Simulation summary

DFT-HSE06 gives CuIrTeO6 in P-31c a conduction-band effective mass along the lightest axis of 0.47 m_0, an electron effective mass along the heaviest direction of 2.9 m_0, an n-type DOS effective mass of 0.52 m_0, a NC (300 K) of 9.5e+18 cm⁻³, a mh of 2.1 m_0 and a hole effective mass along the lightest direction of 1.8 m_0.
HSE06 + SOC predicts that Al6 C3 N2 in R-3m has a conduction-band effective mass along the lightest axis of 0.29 m_0, an n-type DOS effective mass of 2.0 m_0, a NC (300 K) of 7.1e+19 cm⁻³, a mh of 2.0 m_0, a hole effective mass along the lightest direction of 1.3 m_0 and a DOS effective mass m*_DOS (holes) of 3.9 m_0.